Calculated properties

At the GGA-PBEsol level, Mg3ZnSe3Te [Pm] shows a unit cell volume of 214.0 Å³ and a number of formula units Z of 1.
According to LAK, 1T-SnSe2 [No. 164] has a unit cell volume (3 atoms) of 85.26 Å³.
According to r²SCAN, SrCo2As2 [No. 139] has a unit cell volume (Z = 2) of 182.3 Å³.
According to GGA-PBEsol, MnFeCoPt [No. 25] has a unit cell volume of 48.28 Å³ and a number of formula units Z of 1.
At the LDA level, CaLaGeSn [No. 38] shows a unit cell volume (Z = 2) of 217.0 Å³.
At the r²SCAN level, Li2PtO3 [No. 12] shows a unit cell volume of 222.5 Å³ and a number of formula units Z of 4.
At the GGA-PBEsol level, NiAs-type TiTe [P63/mmc] shows a unit cell volume of 81.52 Å³, a number of formula units Z of 2 and a volume per atom of 20.38 Å³.
According to WC, diamond (C) has a unit cell volume of 45.95 Å³ and a number of atoms in the cell of 8.
At the r²SCAN level, Tm6Ni13Zn3 [No. 166] shows a unit cell volume (hexagonal axes) of 989.3 Å³, a number of atoms in the cell of 66 and a volume per atom of 14.99 Å³.
At the LDA level, LiCa4B3N6 [No. 229] shows a unit cell volume of 335.7 Å³ and a number of formula units Z of 2.
According to r²SCAN, CsNa2As [R-3m] has a unit cell volume (hexagonal axes, 12 atoms) of 411.7 Å³.
At the r²SCAN level, Cu2ZnGe2 [P-3m1] shows a unit cell volume (80 atoms) of 1337 Å³.
At the SevenNet-l3i5 (machine-learned potential) level, AgInS2 [No. 12] shows a unit cell volume of 200.0 Å³, a number of atoms in the cell of 8 and a volume per atom of 25.00 Å³.
According to r²SCAN, Ni5GaS [No. 123] has a unit cell volume (Z = 1) of 79.17 Å³.
According to r2SCAN+SOC, K2PdSe2 [Cmc21] has a unit cell volume of 558.8 Å³ and a number of atoms in the cell of 20.
At the GGA-PBEsol level, WMoSi4 [No. 3] shows a unit cell volume (18 atoms) of 239.6 Å³.